{"formula": "NbHf4N5", "sg": "I4/m", "xc": "r²SCAN", "quadrupole coupling size (Nb) [MHz]": 2.10, "highest NQR line (Nb) [MHz]": 0.350}
{"formula": "Zr4GeAs", "sg": "P4/mcc", "xc": "r²SCAN", "quadrupole coupling size (Ge) [MHz]": 62.6, "highest NQR line (Ge) [MHz]": 10.4, "field gradient Vzz (As) [×10²¹ V/m²]": 17.6, "field gradient's asymmetry (As)": 0.00, "quadrupole coupling size (As) [MHz]": 132, "highest NQR line (As) [MHz]": 66.2}
{"formula": "ScBa2O3Br", "sg": "P4/nmm", "xc": "r²SCAN", "quadrupole coupling size (Br) [MHz]": 30.8, "highest NQR line (Br) [MHz]": 15.4}
{"formula": "CoMoTi2", "sg": "P4/mmm", "xc": "r²SCAN", "quadrupole coupling size (Mo) [MHz]": 2.04, "highest NQR line (Mo) [MHz]": 0.612, "field gradient Vzz (Co) [×10²¹ V/m²]": -4.43, "field gradient's asymmetry (Co)": 0.00, "quadrupole coupling size (Co) [MHz]": 45.0, "highest NQR line (Co) [MHz]": 9.64}
{"formula": "CrAg3O4Cl", "sg": "P4/nmm", "xc": "r²SCAN", "quadrupole coupling size (Cl) [MHz]": 0.716, "highest NQR line (Cl) [MHz]": 0.358, "field gradient Vzz (O) [×10²¹ V/m²]": 3.28, "field gradient's asymmetry (O)": 0.32, "quadrupole coupling size (O) [MHz]": 2.03, "highest NQR line (O) [MHz]": 0.598}
{"formula": "BaNi2P2", "sg": "Fddd", "xc": "r²SCAN", "quadrupole coupling size (Ni) [MHz]": 2.54, "highest NQR line (Ni) [MHz]": 1.29, "field gradient Vzz (P) [×10²¹ V/m²]": 1.78, "field gradient's asymmetry (P)": 0.07}
{"formula": "Al2La5Ge", "sg": "I4/mcm", "xc": "r²SCAN", "quadrupole coupling size (Ge) [MHz]": 36.2, "highest NQR line (Ge) [MHz]": 6.03}
{"formula": "ZrRb2SeS2", "sg": "Cmcm", "xc": "r2SCAN+rVV10", "quadrupole coupling size (S) [MHz]": 0.455, "highest NQR line (S) [MHz]": 0.229}